Simulation summary

Crystal	Symmetry	Functional	Remark	Relaxation-time-normalized electrical conductivity of the undoped crystal parallel to the c axis at 300 K [×10¹⁸ per Ω m s]	Relaxation-time-normalized electrical conductivity of the undoped crystal parallel to the c axis at 600 K [×10¹⁸ per Ω m s]	Relaxation-time-normalized electrical conductivity of the undoped crystal parallel to the c axis at 900 K [×10¹⁸ per Ω m s]
Ta2NiSe5	Cmcm	r²SCAN + spin-orbit coupling	The undoped crystal's own electrons and holes change the coefficient by 10 μV/K or more up to 10²⁰ per cm³ at 300 K, up to 10²¹ at 600 K and up to 10²¹ at 900 K, and the second set's often at heavier doping and lower temperature too. Those values, of which some even have their sign reversed, hang on the overlap, and on giving electrons and holes the same relaxation time. r2SCAN can close a real gap	5.5	7.0	8.2